Simulation summary

| Compound | Symmetry | Method | Cell volume per atom [Å3/atom] |
|---|---|---|---|
| Zr6BSi2 | P-62m | PBEsol | 18 |